DFT results

| Formula | Space group | Functional | Remark | Result |
|---|---|---|---|---|
| Cs3La2PuSe6 | C2/m | r2SCAN+rVV10 | - | E above hull 3 meV/atom; E_coh 4.56 eV per atom; density 5.50 g/cm^3; formation energy with SOC -1.998 eV per atom |
| Li6V2OF11 | P1 | r2SCAN+U | - | E above hull 11 meV/atom; density 3.13 g/cm^3 |
| NaMgPuCl6 | P-31c | r2SCAN+U | - | E above hull 24 meV/atom; density 3.49 g/cm^3 |
| barium selenate (BaSeO4) | I41/a | r²SCAN | - | E above hull 23 meV/atom; E_coh 4.51 eV per atom; density 4.88 g/cm^3 |
| CaBi2(O2)(PO4)2 | Fdd2 | r²SCAN | - | E above hull 125 meV/atom; E_coh 4.85 eV per atom; density 5.25 g/cm^3; formation energy with SOC -1.990 eV per atom |
| Ac2PH2I | P-3m1 | r²SCAN | - | E above hull 0.0 meV/atom; E_coh 4.07 eV per atom; density 7.04 g/cm^3; formation energy with SOC -1.336 eV per atom |
| Bi3SBr7 | P3m1 | r2SCAN+rVV10 | - | E above hull 15 meV/atom; E_coh 2.67 eV per atom; density 5.52 g/cm^3; formation energy with SOC -0.657 eV per atom |
| Rb2Y2PtO6 | C2/m | r²SCAN | - | E above hull 67 meV/atom; E_coh 5.29 eV per atom; density 5.61 g/cm^3; formation energy with SOC -2.345 eV per atom |
| Dion–Jacobson layered perovskite CsLaTa2O7 | - | r²SCAN | - | E above hull 3 meV/atom; E_coh 6.89 eV per atom; density 7.15 g/cm^3; formation energy with SOC -3.214 eV per atom |
| Cs2LiVF6 | C2/m | r2SCAN+U | - | E above hull 14 meV/atom; density 4.22 g/cm^3 |
| BaTmF5 | C2/c | r²SCAN | 4f levels left out | E above hull 5 meV/atom; density 6.56 g/cm^3 |
| Ba3Y2O6 | I4/mmm | r²SCAN | - | E above hull 48 meV/atom; E_coh 6.09 eV per atom; density 5.54 g/cm^3 |